With r2SCAN+rVV10 with HSE06's edges, we obtain for TiSi (titanium monosilicide) [Cmcm] (partner: GaN(10-10), face: (0 1 0)) an n-type Schottky barrier height on GaN(10−10) (r2SCAN+rVV10 with HSE06 band edges) of 0.97 eV and a p-type Schottky barrier height on GaN(10−10) (r2SCAN+rVV10 with HSE06 band edges) of 2.27 eV.